Simulation summary

Calculations on MgGa<sub>2</sub> (R32) with DFT-PBEsol yield a theoretical bandgap energy of 0.00 eV.
With DFT-r2SCAN, we obtain for RhZn<sub>7</sub> (Fm-3m) a net spin moment of 0.00 μB per atom.